Co7Rh in P-6m2 / r2SCAN / energy above the ground-state hull: 39 meV per atom / cohesive energy: 4.78 eV/atom / electronic density of states at the Fermi level N(EF): 0.75 per eV per atom / band value of the electronic specific heat coefficient: 14.08 mJ/(mol K²) / crystallographic density Dx: 9.59 g/cm^3
FeZnAl in Fmm2 / PBEsol+DMFT / Sommerfeld coefficient γ: 11.688 mJ/(mol K²)
Ti3PdC in Imma / r2SCAN / energy above the ground-state hull: 0.0 meV per atom / cohesive energy: 5.85 eV/atom / electronic density of states at the Fermi level N(EF): 0.41 per eV per atom / band value of the electronic specific heat coefficient: 4.85 mJ/(mol K²) / crystallographic density Dx: 6.12 g/cm^3
Co2AlSi in Fm-3m, +0.8% isotropic strain within the (110) plane / PBEsol+DMFT / Sommerfeld coefficient γ: 22.112 mJ/(mol K²)